Simulation summary

1. Gd$_{3}$Sc$_{5}$O$_{12}$ in Ia$\bar{3}$d: r²SCAN computed smallest valence-to-conduction band separation at the same k-point 4.41 eV
2. Ba2Cu3O4Br2 in I4/mmm: r2SCAN+U net spin moment 0.09 μB per atom
3. Ni(NH$_{3}$)$_{2}$C$_{2}$O$_{4}$ in C2/c: r2SCAN+U+rVV10 slope of E$_{g}$ versus pressure -123 meV/GPa, computed ∂E$_{g}$/∂(ln V) 3.33 eV, computed logarithmic volume derivative of the minimum direct bandgap 3.11 eV, volume scaling exponent of the magnetic moment 0.00, bulk modulus B 27.0 GPa
4. BiNbO$_{4}$ in I4$_{1}$/a, electron carriers: HSE06 with spin–orbit coupling peak thermoelectric power factor per relaxation time at 300 K 28 ×10¹⁰ W/(m K² s), peak thermoelectric power factor per relaxation time at 600 K 39 ×10¹⁰ W/(m K² s), peak thermoelectric power factor per relaxation time at 900 K 44 ×10¹⁰ W/(m K² s)
5. Mn$_{2}$Zn$_{5}$Ga in Pbam: r²SCAN density of states N(E) averaged over approximately E$_{F}$ ± 0.4 eV 0.383 states/eV per atom, spin polarisation of the electronic states near the Fermi level -34.09 %, maximum local spin moment 3.527 Bohr magnetons
6. Mg$_{5}$Ag in P$\bar{6}$2m: r²SCAN DOS at the Fermi level 0.26 per eV per atom
7. amorphous Hf40Y28Ta27La5 oxide: r2SCAN+rVV10 (remark: a learned potential made the glass) density 7.90 g/cc
8. NaPa2UO8 in F222: r²SCAN depth of the other spin channel's band edge below the valence band maximum 1.87 eV, opposite-spin conduction band edge above the CBM 0.31 eV